First-principles data

## Cu2Ga2O5 in R3m
r²SCAN+D3(BJ) results
unit-cell volume (hexagonal axes, Z = 3): 287.7 Å³

## L12 Pd3La
r²SCAN results
unit-cell volume (4 atoms): 74.24 Å³

## tetragonal MnB in No. 141
r²SCAN results
unit cell volume: 134.2 Å³
number of formula units Z: 8
volume per atom: 8.390 Å³

## trigonal Ir2MgO6 in No. 150
r²SCAN results
conventional cell volume (27 atoms): 275.1 Å³

## monoclinic Au3Pd5Pt4 in No. 8
EAM (force field) results
cell volume V: 366.6 Å³
number of atoms in the cell: 24

## GaAl3Sb4 in Cm
BEEF-vdW results
unit-cell volume (16 atoms): 489.0 Å³

## trigonal Be2WC2 in No. 164
r²SCAN results
unit cell volume: 40.95 Å³
number of formula units Z: 1

## cubic NiSb in No. 216
r²SCAN results
cell volume: 180.6 Å³
number of atoms in the cell: 8
volume per atom: 22.57 Å³

## orthorhombic SnCl2 in No. 31
r²SCAN+rVV10 results
unit cell volume: 310.0 Å³
number of atoms in the cell: 12

## triclinic Ga2Ag2Mg2Se3S3 in No. 1
r²SCAN+D3(BJ) results
cell volume: 278.6 Å³
number of formula units Z: 1
volume per atom: 23.22 Å³

## monoclinic ZnCa2NSb in No. 11
r²SCAN results
unit cell volume: 219.5 Å³
number of atoms in the cell: 10

## cubic Ca6AsNSb2 in No. 225
WC results
volume of the conventional unit cell (Z = 4): 1061 Å³

## monoclinic BiCs2Cl5 in No. 12
r²SCAN+rVV10 results
unit-cell volume: 1076 Å³
number of atoms in the cell: 32

## orthorhombic NbTi2N3 in No. 65
vdW-DF-cx results
unit-cell volume: 237.1 Å³
number of formula units Z: 4
volume per atom: 9.880 Å³

## trigonal Cr3Ti3C2N4 in No. 156
LDA results
unit cell volume (Z = 1): 103.4 Å³
volume per atom: 8.618 Å³

## cubic SnCuZr6 in No. 225
PBEsol results
unit-cell volume: 651.2 Å³
number of atoms in the cell: 32

## monoclinic V2KIO8 in No. 12
r²SCAN results
conventional cell volume: 397.9 Å³
number of formula units Z: 2

## monoclinic Cd5SrSe6 in No. 12
r²SCAN results
unit cell volume: 583.5 Å³
number of formula units Z: 2

## tetragonal ZnNiV2Ti2 in No. 119
r²SCAN results
volume of the conventional unit cell: 337.3 Å³
number of atoms in the cell: 24
volume per atom: 14.05 Å³

## orthorhombic Sn2SiGe3 in No. 44
LDA results
cell volume V (Z = 2): 299.1 Å³
volume per atom: 24.93 Å³

## trigonal AlB2P3 in No. 156
rVV10 results
cell volume (Z = 2): 197.0 Å³

## monoclinic Sn2SrCs2S4 in No. 12
HSE06 results
conventional cell volume (Z = 2): 591.7 Å³

## GaS in P63mc
PET-MAD-S 1.6+D3(BJ) (machine-learned potential) results
unit cell volume: 342.0 Å³
number of formula units Z: 8

## rhombohedral RuMgP2 in No. 160
PBEsol results
unit cell volume (hexagonal axes): 242.4 Å³
number of formula units Z: 3
volume per atom: 20.20 Å³

## orthorhombic ZrSiGe2S8 in No. 71
PBE results
unit cell volume (Z = 2): 492.1 Å³

## orthorhombic ScCuBaTe2S in No. 63
HSE06+D3 results
volume of the unit cell (24 atoms): 592.3 Å³

## monoclinic CoZrHfSi2 in No. 12
r²SCAN results
unit cell volume (20 atoms): 312.1 Å³
volume per atom: 15.60 Å³

## monoclinic MoInAuS4 in No. 3
r²SCAN+rVV10 results
volume of the unit cell: 1265 Å³
number of formula units Z: 8

## cubic LiLa in No. 221
PBEsol results
volume of the conventional unit cell (Z = 1): 55.69 Å³

## tetragonal FeO in No. 139
r²SCAN+U results
conventional cell volume: 41.52 Å³
number of atoms in the cell: 4
volume per atom: 10.38 Å³

## cubic YPo in No. 225
r²SCAN results
cell volume (Z = 4): 254.4 Å³

## triclinic KCaO3H3 in No. 1
r²SCAN results
unit cell volume (8 atoms): 99.36 Å³